Calculated properties

## monoclinic C15H12O4 [P2_1]
r2SCAN+rVV10 results
cell volume V: 566.7 Å³
number of formula units Z: 2

## orthorhombic KNO2 [Imm2]
MACE-MPA-0+D3(BJ) (machine-learned potential) results
volume of the conventional unit cell: 150.1 Å³
number of atoms in the cell: 8

## cubic HfTi4Fe24 [I-43m]
DFT-PBE results
cell volume V: 713.4 Å³
number of formula units Z: 2
volume per atom: 12.30 Å³

## β-CsCl
DFT (LDA) results
conventional cell volume (8 atoms): 304.4 Å³

## orthorhombic WTiO4 [Cmmm]
RPBE results
unit cell volume: 135.7 Å³
number of atoms in the cell: 12

## chalcopyrite CuBSe2
rSCAN results
unit cell volume: 270.5 Å³
number of formula units Z: 4

## Li3BO [Immm]
DFT-r2SCAN results
unit cell volume (Z = 4): 204.2 Å³
volume per atom: 10.21 Å³

## TiAl2 [Cmcm]
DFT (LDA) results
unit cell volume (Z = 4): 184.9 Å³
volume per atom: 15.41 Å³

## orthorhombic Na2CaHg [Pmmn]
r2SCAN+rVV10 results
conventional cell volume: 233.9 Å³
number of atoms in the cell: 8

## orthorhombic Y9Zn2Ga [Cmmm]
DFT-PBEsol results
conventional cell volume: 638.6 Å³
number of formula units Z: 2

## tetragonal Rb2Ca2SbBi [P4mm]
rev-vdW-DF2 results
unit-cell volume (6 atoms): 251.9 Å³

## hexagonal Al4SiC4
DFT-r2SCAN results
cell volume: 201.1 Å³
number of atoms in the cell: 18